Computed values

At the r²SCAN+rVV10 level, orthorhombic In3SeBr3 (space group Pmc21) shows an energy of formation of -0.74 eV per atom.
At the DFT (r2SCAN) level, Nb6CoGe (space group Pm-3) shows a density of 8.56 g/cm³, an energy above competing phases of 68 meV/atom, a cohesive energy of 6.06 eV/atom and a states at Fermi level of 0.96 per eV per atom.
According to DFT (r2SCAN), hexagonal ReMgH9 (space group P-6) has a density of 3.01 g/cm³, an energy above competing phases of -24 meV/atom and a cohesive energy of 2.88 eV/atom.
At the DFT (PBE) level, hexagonal Sn6Fe6Zr (space group P6/mmm) shows a density of 8.49 g/cm³, an energy above competing phases of 24 meV/atom, a cohesive energy of 4.28 eV/atom and a states at Fermi level of 0.39 per eV per atom.
At the DFT (r2SCAN) level, tetragonal Ni2MgP2 (space group I4/mmm) shows a volume of 13.1 Å³ per atom.
According to DFT (r2SCAN), orthorhombic CaTl2O4 (space group Cmcm) has a net moment of 0.00 μB per atom.
At the DFT (r2SCAN) level, trigonal Pb2K2Si2O7 (space group P-3m1) shows a density of 5.19 g/cm³, an energy above competing phases of -52 meV/atom and a cohesive energy of 5.14 eV/atom.
At the a calculation of effective masses (r²SCAN on HSE06's structure, without spin-orbit coupling) level, CuGa2Si2As5 (space group C2) shows a hole mass in the lightest direction of 0.14 mₑ, a hole mass in the heaviest direction of 1.63 mₑ, a holes' distance to the next band at their edge of 0.21 eV, an electrons' least distance to the next band, among the states near their edge of 0.82 eV, a holes' least distance to the next band, among the states near their edge of 0.16 eV and a distance from the electrons' edge to the other spin's of 0.00 eV.